DFT results

Q: What does r2SCAN with HSE06 band edges give for an Er substitutional on Sn in SnS2O6 (space group P2_1/c) (in the growth environment that most promotes this defect) (remark: further charges may be stable)?
A: The defect formation energy at mid-gap is 1.48 eV.